## PrPdAl (space group P-62m)
r2SCAN results
E_form: -0.82 eV atom⁻¹

## interface between Ir2Si and Si (110), with In segregation
r2SCAN with HSE06 band edges results
remark: this method failed its lab check
n-type Schottky barrier height: 0.70 eV
p-type Schottky barrier height: 0.42 eV

## SrBr2·H2O (space group Pnma)
r2SCAN results
αe: 2.94
electron polaron stabilization energy: 82 meV
polaron-renormalized electron effective mass: 0.59 mₑ
Fröhlich coupling constant α for holes: 6.53
mean longitudinal optical phonon energy: 27 meV

## P63/mmc Ru(0001) on F-43m BeTe(110)
r2SCAN+rVV10 with HSE06 band edges results
remark: this method failed a lab check: a barrier's change between two metals on one substrate
n-type Schottky barrier height: 1.13 eV
p-type Schottky barrier height: 1.26 eV